First-principles data

According to r2SCAN meta-GGA, La4InGe (C2/c) has a total magnetic moment per atom of 0.0 μB per atom.
At the r2SCAN+rVV10 shifted to the HSE06 gap level, C$_6$H$_6$ONBr (P2$_1$) shows a refractive index extrapolated to infinite wavelength of 1.79, an electronic dielectric constant of 3.21, a refractive index n (λ = 589 nm) of 1.83, a long-wavelength Δn of 0.389, a birefringence at 589 nm of 0.432 and a V$_d$ of 26.
At the r2SCAN+rVV10 level, non-crystalline Zr$_{0.62}$Ti$_{0.38}$O$_2$ (remark: a learned potential made the glass) shows a high-frequency dielectric constant of 5.11 and a static dielectric constant ε$_0$ of 26.1.
According to r2SCAN + SOC, BaCaSn (Pnma) (remark: The undoped crystal's own electrons and holes change the coefficient by 10 μV/K or more up to 10¹⁹ per cm³ at 600 K and up to 10²⁰ at 900 K, and the second set's often at heavier doping and lower temperature too. Those values, of which some even have their sign reversed, hang on the gap, and on giving electrons and holes the same relaxation time. r2SCAN usually makes a gap too narrow. HSE06 gives these bands a gap of 0.57 eV) has a S$_a$ (undoped, 300 K) of 201 μV K⁻¹, a S$_a$ (undoped, 600 K) of 59 μV K⁻¹, a Seebeck coefficient along b at zero doping and T = 300 K of -471 μV K⁻¹, a Seebeck coefficient along b at zero doping and T = 600 K of -271 μV K⁻¹ and a Seebeck coefficient along b at zero doping and T = 900 K of -195 μV K⁻¹.
At the r2SCAN meta-GGA level, BiCdNpO$_6$ (P$\bar{3}$1c) shows a 6s-projected electron count per Bi site in the occupied bands of 1.8, a barycentre of the filled part of the Bi 6s band referenced to the valence band edge E$_v$ of -8.29 eV, a 6p-projected electron count per Bi site in the occupied bands of 1.1, a barycentre of the filled part of the Bi 6p band referenced to the valence band edge E$_v$ of -4.09 eV, a 4d-projected electron count per Cd site in the occupied bands of 9.9 and a barycentre of the filled part of the Cd 4d band referenced to the valence band edge E$_v$ of -7.07 eV.
According to r2SCAN meta-GGA, La$_4$Pd$_2$Ag$_5$ (P2/m) has an unscreened Drude ħω_p of 3.01 eV, a minimum principal-axis bare plasma energy ħω_p,min of 2.70 eV, a lowest plasmon energy of 10.20 eV, a localised surface plasmon Q factor (−ε$_1$/ε$_2$) for 633 nm light of 0.46, a solar absorptance at zero transmittance of 41 % and a fraction of daylight transmitted by a 10-nm-thick film of 40 %.
At the r2SCAN meta-GGA level, IrPd6Ge (Fm-3m) shows a mean atomic volume of 15 Å³/atom.
According to r2SCAN+rVV10, Rb2PdHBr6 (C2/m) has an average Rb Bader charge of 0.86 e, an average Pd Bader charge of 0.62 e, an average H Bader charge of 0.21 e and an average Br Bader charge of -0.43 e.